First-principles data

* SiC in P3m1, -0.75% biaxial strain in the (0001) plane: DFT (PBEsol) calculated smallest direct gap 2.064 eV [experiment: unstrained SiC (3C, F-43m): smallest direct gap = 6.0 eV (298 K)]